Computed values

At the r²SCAN level, orthorhombic IrDyGe2 in No. 71 shows a small-sphere absorption in water over the 400–700 nm range of 12 μm²/μm³ and a small-sphere absorption in water over the 700–1350 nm range of 7.4 μm²/μm³.
At the r2SCAN with HSE06 band edges level, C on O's site in B6O in R-3m (in the growth that favours it most) (remark: further charges may be stable) shows a formation energy in the 0 charge state with the Fermi level at the valence band maximum of 0.34 eV and a formation energy in the -1 charge state with the Fermi level at the valence band maximum of 2.46 eV.
According to r²SCAN, orthorhombic AuRbO2 in No. 63 (at 300 kelvin) has a median speed of heat-carrying phonons along the lowest-κ direction of 0.90 km/s and a median phonon lifetime (heat-carrying modes, minimum-κ direction) of 17 ps.
According to r2SCAN+rVV10, Rh(111)/zinc blende-type SiC(110) (remark: this method failed its lab check) has a reversible work per unit area to separate the interface into two free surfaces of 3.91 J m-2, a work of adhesion (capped at twice the metal surface energy) of 3.91 J m-2 and a Young's contact angle of 62 deg.
According to HSE06, K2SnS3 in P-1 has a calculated VBM–CBM gap of 3.4 eV.
According to r²SCAN, tetragonal Al4Au3AgSr2 in No. 115 has a plasma frequency of 4.78 eV, an RMS Fermi velocity of 6.56 ×10⁵ m/s, a product of resistivity and mean free path of 14.5 ×10⁻¹⁶ Ω m², a plasma frequency along the direction where it is lowest of 3.02 eV, a Drude plasma energy (maximum over directions) of 5.45 eV and a product of bulk resistivity and mean free path (ρ0λ) along the optimal axis of 11.1 ×10⁻¹⁶ Ω m².
According to r2SCAN+rVV10, Sn8Te4Se3S in R-3m has a C11 of 92.9 GPa, a C12 of 25.0 GPa, a C13 of 38.8 GPa, a C33 of 74.4 GPa, a C44 of 50.6 GPa and a C14 of -21.7 GPa.
At the r²SCAN level, Ti2Re in P-3m1 shows a formation energy of -0.3 eV per atom.
According to r2SCAN+rVV10, tetragonal ZnCuAgGeTe4 in No. 82 has an absolute value of the nuclear quadrupole coupling constant of germanium of 3.66 MHz, a position of the highest-frequency peak in the germanium NQR spectrum of 0.610 MHz, a Te-site Vzz of 45.3 ×10²¹ V/m² and a quadrupole asymmetry parameter for tellurium of 0.45.
According to r²SCAN, hexagonal SrNaP in No. 189 has a net spin moment of 0.0 Bohr magnetons per atom.
According to r²SCAN, monoclinic ReCa2N3 in No. 15 has a Re-site Vzz of -20.8 ×10²¹ V/m², a quadrupole asymmetry parameter for rhenium of 0.98, an absolute value of the nuclear quadrupole coupling constant of rhenium of 974 MHz and a position of the highest-frequency peak in the rhenium NQR spectrum of 258 MHz.
At the r2SCAN+U level, triclinic FeSnB2O6 in No. 2 shows a B 2p electron count per atom (filled states) of 1.0, a boron 2p band centre (filled states only, valence band top at zero) of -6.39 eV, an O 2p electron count per atom (filled states) of 5.0 and an oxygen 2p band centre (filled states only, valence band top at zero) of -4.78 eV.
According to r2SCAN+U, trigonal Tc2FeSr3O9 in No. 164 has a DOS at the Fermi level of 0.26 per eV per atom.
At the PET-OMat-S (machine-learned potential) level, cubic Zr3As4 in No. 220 shows a lowest ω_opt(Γ) (< 0 if imaginary) of 75.95 cm-1.
According to r2SCANh, monoclinic Ga7InCu8O16 in No. 12 has a calculated density of 6.37 g/cc and an E_hull (compound itself excluded from the hull) of 14 meV atom⁻¹.
According to r2SCAN+rVV10, monoclinic PdPbCsCl6 in No. 5 has a palladium site moment of 0.53 μ_B.